First-principles data

Q: What does HSE06 + SOC give for conduction-band electrons in BaLaCuTeS2 (Cmcm, orthorhombic)?
A: The Seebeck coefficient at 900 K (doping 1e+18 per cm³) is -592 μV/K, the Seebeck coefficient at 900 K (doping 1e+19 per cm³) is -394 μV/K, the Seebeck coefficient at 900 K (doping 1e+20 per cm³) is -204 μV/K and the Seebeck coefficient at 900 K (doping 1e+21 per cm³) is -64 μV/K.

Q: What does r2SCAN + SOC give for conduction-band electrons in BiScSe3 (P21/m, monoclinic) (remark: The undoped crystal's own electrons and holes change the coefficient by 10 μV/K or more up to 10¹⁸ per cm³ at 600 K and up to 10¹⁹ at 900 K, and the second set's often at heavier doping and lower temperature too. Those values hang on the gap, and on giving electrons and holes the same relaxation time. r2SCAN usually makes a gap too narrow. HSE06 gives these bands a gap of 0.84 eV)?
A: The Seebeck coefficient at 900 K (doping 1e+18 per cm³) is -105 μV/K, the Seebeck coefficient at 900 K (doping 1e+19 per cm³) is -360 μV/K, the Seebeck coefficient at 900 K (doping 1e+20 per cm³) is -214 μV/K and the Seebeck coefficient at 900 K (doping 1e+21 per cm³) is -60 μV/K.

Task: estimate the HSE06 + SOC result for conduction-band electrons in TlHgAsS3 (Cmce, orthorhombic).
Answer: Seebeck coefficient at 900 K (doping 1e+18 per cm³) -610 μV/K, Seebeck coefficient at 900 K (doping 1e+19 per cm³) -414 μV/K and Seebeck coefficient at 900 K (doping 1e+20 per cm³) -234 μV/K

Task: estimate the r2SCAN + SOC result for electrons in SrYCuTe3 (Cmcm) (remark: The undoped crystal's own electrons and holes change the coefficient by 10 μV/K or more up to 10¹⁹ per cm³ at 900 K, and the second set's often at heavier doping and lower temperature too. Those values hang on the gap, and on giving electrons and holes the same relaxation time. r2SCAN usually makes a gap too narrow. HSE06 gives these bands a gap of 0.97 eV).
Answer: Seebeck coefficient at 900 K (doping 1e+18 per cm³) -238 μV/K, Seebeck coefficient at 900 K (doping 1e+19 per cm³) -374 μV/K, Seebeck coefficient at 900 K (doping 1e+20 per cm³) -197 μV/K and Seebeck coefficient at 900 K (doping 1e+21 per cm³) -66 μV/K

Q: What does HSE06 + SOC give for mobile holes (h⁺) in post-perovskite MgGeO3?
A: The Seebeck coefficient at 900 K (doping 1e+18 per cm³) is 859 μV/K, the Seebeck coefficient at 900 K (doping 1e+19 per cm³) is 661 μV/K, the Seebeck coefficient at 900 K (doping 1e+20 per cm³) is 463 μV/K and the Seebeck coefficient at 900 K (doping 1e+21 per cm³) is 273 μV/K.

Task: estimate the HSE06 + SOC result for mobile holes (h⁺) in Li2TaNbO6 (P4mm, tetragonal).
Answer: Seebeck coefficient at 900 K (doping 1e+18 per cm³) 816 μV/K, Seebeck coefficient at 900 K (doping 1e+19 per cm³) 618 μV/K, Seebeck coefficient at 900 K (doping 1e+20 per cm³) 419 μV/K and Seebeck coefficient at 900 K (doping 1e+21 per cm³) 222 μV/K

Task: estimate the r2SCAN + SOC result for mobile holes (h⁺) in LaAuSn (P63mc, hexagonal) (remark: The undoped crystal's own electrons and holes change the coefficient by 10 μV/K or more up to 10²⁰ per cm³ at 300 K, up to 10²⁰ at 600 K and up to 10²⁰ at 900 K, and the second set's often at heavier doping and lower temperature too. Those values, of which some even have their sign reversed, hang on the overlap, and on giving electrons and holes the same relaxation time. r2SCAN can close a real gap).
Answer: Seebeck coefficient at 900 K (doping 1e+18 per cm³) 5 μV/K, Seebeck coefficient at 900 K (doping 1e+19 per cm³) 7 μV/K, Seebeck coefficient at 900 K (doping 1e+20 per cm³) 24 μV/K and Seebeck coefficient at 900 K (doping 1e+21 per cm³) 65 μV/K

Q: What does HSE06 + SOC give for holes in beta-ZrSi (Cmcm)?
A: The Seebeck coefficient at 900 K (doping 1e+18 per cm³) is -30 μV/K, the Seebeck coefficient at 900 K (doping 1e+19 per cm³) is -30 μV/K, the Seebeck coefficient at 900 K (doping 1e+20 per cm³) is -30 μV/K and the Seebeck coefficient at 900 K (doping 1e+21 per cm³) is -28 μV/K.

Task: estimate the HSE06 + SOC result for conduction-band electrons in anticotunnite Li2O.
Answer: Seebeck coefficient at 900 K (doping 1e+18 per cm³) -606 μV/K, Seebeck coefficient at 900 K (doping 1e+19 per cm³) -409 μV/K, Seebeck coefficient at 900 K (doping 1e+20 per cm³) -218 μV/K and Seebeck coefficient at 900 K (doping 1e+21 per cm³) -73 μV/K

Q: What does r2SCAN + SOC give for mobile holes (h⁺) in V2WO8 (Cm, monoclinic)?
A: The Seebeck coefficient at 900 K (doping 1e+18 per cm³) is 801 μV/K, the Seebeck coefficient at 900 K (doping 1e+19 per cm³) is 605 μV/K, the Seebeck coefficient at 900 K (doping 1e+20 per cm³) is 407 μV/K and the Seebeck coefficient at 900 K (doping 1e+21 per cm³) is 218 μV/K.

Q: What does HSE06 + SOC give for conduction-band electrons in InAsF6 (R-3, rhombohedral)?
A: The Seebeck coefficient at 900 K (doping 1e+18 per cm³) is -704 μV/K, the Seebeck coefficient at 900 K (doping 1e+19 per cm³) is -505 μV/K, the Seebeck coefficient at 900 K (doping 1e+20 per cm³) is -310 μV/K and the Seebeck coefficient at 900 K (doping 1e+21 per cm³) is -133 μV/K.

Task: estimate the HSE06 + SOC result for mobile holes (h⁺) in Sb4O5Cl2 (P21/c, monoclinic).
Answer: Seebeck coefficient at 900 K (doping 1e+18 per cm³) 587 μV/K, Seebeck coefficient at 900 K (doping 1e+19 per cm³) 390 μV/K, Seebeck coefficient at 900 K (doping 1e+20 per cm³) 210 μV/K and Seebeck coefficient at 900 K (doping 1e+21 per cm³) 106 μV/K

Task: estimate the HSE06 + SOC result for holes in HfTiO4 (P1).
Answer: Seebeck coefficient at 900 K (doping 1e+18 per cm³) 852 μV/K, Seebeck coefficient at 900 K (doping 1e+19 per cm³) 654 μV/K, Seebeck coefficient at 900 K (doping 1e+20 per cm³) 456 μV/K and Seebeck coefficient at 900 K (doping 1e+21 per cm³) 262 μV/K

Task: estimate the r2SCAN + SOC result for conduction-band electrons in BiAs3S6 (P21/m, monoclinic) (remark: The undoped crystal's own electrons and holes change the coefficient by 10 μV/K or more up to 10¹⁸ per cm³ at 900 K, and the second set's often at heavier doping and lower temperature too. Those values hang on the gap, and on giving electrons and holes the same relaxation time. r2SCAN usually makes a gap too narrow. HSE06 gives these bands a gap of 1.26 eV).
Answer: Seebeck coefficient at 900 K (doping 1e+18 per cm³) -403 μV/K, Seebeck coefficient at 900 K (doping 1e+19 per cm³) -416 μV/K, Seebeck coefficient at 900 K (doping 1e+20 per cm³) -227 μV/K and Seebeck coefficient at 900 K (doping 1e+21 per cm³) -81 μV/K

Task: estimate the r2SCAN + SOC result for electrons in ThSiSe (I4/mmm) (remark: The undoped crystal's own electrons and holes change the coefficient by 10 μV/K or more up to 10²⁰ per cm³ at 300 K, up to 10²¹ at 600 K and up to 10²¹ at 900 K, and the second set's often at heavier doping and lower temperature too. Those values, of which some even have their sign reversed, hang on the overlap, and on giving electrons and holes the same relaxation time. r2SCAN can close a real gap. HSE06 gives these bands no gap).
Answer: Seebeck coefficient at 900 K (doping 1e+18 per cm³) 24 μV/K, Seebeck coefficient at 900 K (doping 1e+19 per cm³) 23 μV/K and Seebeck coefficient at 900 K (doping 1e+20 per cm³) 17 μV/K

Q: What does HSE06 + SOC give for conduction-band electrons in B20 CoSi (P213, cubic)?
A: The Seebeck coefficient at 900 K (doping 1e+18 per cm³) is -32 μV/K, the Seebeck coefficient at 900 K (doping 1e+19 per cm³) is -33 μV/K, the Seebeck coefficient at 900 K (doping 1e+20 per cm³) is -44 μV/K and the Seebeck coefficient at 900 K (doping 1e+21 per cm³) is -88 μV/K.